[r2SCAN+rVV10] SrBi2O4(100) deposited on t-HfO2(001), lattice match 2: work of interfacial separation = 0.663 J/m2, shortest distance across the interface = 2.04 Å, interface dipole = -2.44 eV
[r2SCAN+rVV10] BaCu2S2(001) deposited on barium tritelluride (101): work of interfacial separation = 1.02 J/m2, shortest distance across the interface = 2.50 Å, interface dipole = 0.83 eV
[r2SCAN+rVV10] SrPd2(111) deposited on yttrium orthosilicate (11-1) (remark: this method failed a lab check: work of separation): work of interfacial separation = 1.17 J/m2
[r2SCAN+rVV10] V3Sb(100) deposited on diiron boride (001): work of interfacial separation = 4.45 J/m2, shortest distance across the interface = 2.14 Å, contact potential difference = -1.80 eV
[r2SCAN+rVV10] K2HgO2(001) deposited on scandium disilicate (110): work of interfacial separation = 0.56 J/m2, shortest distance across the interface = 2.04 Å, interface dipole = -3.34 eV
[r2SCAN+rVV10] gold(100) deposited on barium tungstate (001) (remark: this method failed a lab check: work of separation): work of interfacial separation = 0.534 J/m2
[r2SCAN+rVV10] Sb2Te(0001) deposited on titanium dioxide (100) [P42/mnm] (remark: this method failed a lab check: work of separation): work of interfacial separation = 0.27 J/m2
[r2SCAN+rVV10] Sr2Ru3O10(110) deposited on Ti2AlC(0001): work of interfacial separation = 8.14 J/m2, shortest distance across the interface = 1.96 Å, contact potential difference = 1.00 eV
[r2SCAN+rVV10] argon(100) deposited on barium hexafluorostannate (10-10): work of interfacial separation = 0.0952 J/m2, shortest distance across the interface = 3.07 Å, interface dipole = -0.191 eV
[r2SCAN+rVV10] dititanium carbide (100) deposited on ruthenium dioxide (110): work of interfacial separation = 6.51 J/m2, shortest distance across the interface = 1.95 Å, contact potential difference = -1.73 eV
[r2SCAN+rVV10] P2/c InNbO4(010) on P-3m1 CaCd2Sb2(0001): work of interfacial separation = 0.83 J/m2, shortest distance across the interface = 2.26 Å, interface dipole = 0.50 eV
[r2SCAN+rVV10] titanium dioxide (101) [I41/amd] deposited on cubic lanthanum aluminate (110): work of interfacial separation = 1.64 J/m2, shortest distance across the interface = 1.88 Å, interface dipole = 1.00 eV
[r2SCAN+rVV10] YAG(110) deposited on VFeSb(110): work of interfacial separation = 1.94 J/m2, shortest distance across the interface = 1.77 Å, interface dipole = -0.0436 eV
[r2SCAN+rVV10] Fd-3m La2Hf2O7(110) on F-43m GaSb(110): work of interfacial separation = 0.434 J/m2, shortest distance across the interface = 1.90 Å, interface dipole = -1.11 eV
[r2SCAN+rVV10] Fd-3m Ca2Ta2O7(110) on F-43m InP(110): work of interfacial separation = 0.407 J/m2, shortest distance across the interface = 2.18 Å, interface dipole = -0.202 eV
[r2SCAN+rVV10] cobalt monoboride (001) deposited on magnesium fluoride (110) (remark: this method failed a lab check: work of separation): work of interfacial separation = 0.64 J/m2
[r2SCAN+rVV10] hafnium(0001) deposited on tantalum carbide (100): work of interfacial separation = 3.68 J/m2, shortest distance across the interface = 2.25 Å, contact potential difference = 0.999 eV
[r2SCAN+rVV10] palladium disulfide (001) deposited on yttrium scandate (100): work of interfacial separation = 0.47 J/m2, shortest distance across the interface = 2.62 Å, interface dipole = -0.05 eV
[r2SCAN+rVV10] P-4m2 Si3Ge(110) [diamond structure (100)] on I-4 Cu2ZnSnS4(001), fit 3: work of interfacial separation = 2.14 J/m2, shortest distance across the interface = 2.19 Å, interface dipole = 0.458 eV
[r2SCAN+rVV10] Im-3m Ta(110) on R-3m RbDyO2(10-14), fit 3 (remark: this method failed a lab check: work of separation): work of interfacial separation = 1.18 J/m2
[r2SCAN+rVV10] cadmium diphosphide (100) deposited on cubic zirconia(110): work of interfacial separation = 0.97 J/m2, shortest distance across the interface = 2.19 Å, interface dipole = 0.91 eV
[r2SCAN+rVV10] magnesium germanium arsenide (001) deposited on silver aluminum sulfide (101): work of interfacial separation = 1.05 J/m2, shortest distance across the interface = 2.32 Å, interface dipole = 0.00 eV
[r2SCAN+rVV10] osmium diphosphide (101) deposited on Sr3Sn2O7(100), lattice match 2: work of interfacial separation = 0.827 J/m2, shortest distance across the interface = 1.78 Å, interface dipole = 3.99 eV
[r2SCAN+rVV10] SrCaSi(100) deposited on magnesium dititanate (001): work of interfacial separation = 1.21 J/m2, shortest distance across the interface = 2.24 Å, interface dipole = -1.90 eV
[r2SCAN+rVV10] Ba3As14(010) deposited on boron(11-20): work of interfacial separation = 1.40 J/m2, shortest distance across the interface = 2.08 Å, interface dipole = 0.730 eV
[r2SCAN+rVV10] TiN(001) on YSi(111) (CrB structure): work of separation (WoS) = 1.31 J/m2, min(W_sep, 2γ_metal) = 1.31 J/m2, Young contact angle θY = 106 degrees, equilibrium interfacial distance d0 = 1.83 Å
[r2SCAN+rVV10] magnesium titanate (0001) deposited on nickel titanate (0001): work of interfacial separation = 2.81 J/m2, shortest distance across the interface = 2.11 Å, interface dipole = -0.940 eV
[r2SCAN+rVV10] Os(0001) on MoC(10−10) (tungsten carbide structure): work of separation (WoS) = 5.37 J/m2, min(W_sep, 2γ_metal) = 5.37 J/m2, Young contact angle θY = 62 degrees, equilibrium interfacial distance d0 = 1.53 Å
[r2SCAN+rVV10] P42/mnm MgF2(110) on F-43m CdSe(110): work of interfacial separation = 0.291 J/m2, shortest distance across the interface = 2.43 Å, interface dipole = -0.0413 eV
[r2SCAN+rVV10] potassium triselenide (110) deposited on polonium dioxide (111): work of interfacial separation = 0.525 J/m2, shortest distance across the interface = 2.68 Å, interface dipole = -0.752 eV
[r2SCAN+rVV10] indium(101) deposited on sodium bismuthate (0001) (remark: this method failed a lab check: work of separation): work of interfacial separation = 1.68 J/m2
[r2SCAN+rVV10] R-3c Ga2O3(0001) on F-43m GaSb(111)A: work of interfacial separation = 0.83 J/m2, shortest distance across the interface = 2.08 Å, interface dipole = -0.38 eV